DFT results

AlCoTi (Cmcm) by MACE-MPA-0 (machine-learned potential) -> unit cell volume (12 atoms) 166.2 Å³